First-principles data

Q: What does DFT-r2SCAN give for Ga4Al2P3As3 (#115) (+4.5% strain along [100], no Poisson relaxation)?
A: The average nearest-neighbor distance is 2.424 Å, the shortest As–neighbor distance in the first coordination shell is 2.453 Å and the longest As–X distance (X = first-shell neighbor) is 2.494 Å.